1:2 ordered perovskite barium magnesium niobium oxide by r2SCAN => largest ωLO among the polar modes 790 cm⁻¹